{"formula": "CeB4", "sg": "P4/mbm", "xc": "PET-OMat (a learned potential that was trained on PBE), at its own relaxed structure and not DFT's", "volume of the conventional unit cell (20 atoms) [Å³]": 209.6, "volume per atom [Å³]": 10.48}
{"formula": "CaCoC2", "sg": "Amm2", "xc": "DFT-r2SCAN", "volume of the conventional unit cell (8 atoms) [Å³]": 100.5}
{"formula": "Ca2Au3Sb", "sg": "#25", "xc": "DFT-r2SCAN", "volume of the conventional unit cell (Z = 1) [Å³]": 139.6, "volume per atom [Å³]": 23.26}
{"formula": "MgMn3SeSTe2", "sg": "#6", "xc": "DFT (LDA)", "remark": "not the ground state", "volume of the conventional unit cell (Z = 1) [Å³]": 210.8}
{"formula": "Co4Ni3", "sg": "#139", "xc": "EAM (force field)", "volume of the conventional unit cell (14 atoms) [Å³]": 154.6}
{"formula": "InGa4AlNP5", "sg": "#8", "xc": "DFT-PBEsol", "volume of the conventional unit cell (Z = 2) [Å³]": 462.5, "volume per atom [Å³]": 19.27}
{"formula": "ZrNbN2", "sg": "#187", "xc": "revPBE", "volume of the conventional unit cell [Å³]": 46.30, "number of formula units Z": 1}
{"formula": "Sc2B", "sg": "#194", "xc": "DFT-r2SCAN", "volume of the conventional unit cell [Å³]": 207.4, "number of formula units Z": 4, "volume per atom [Å³]": 17.28}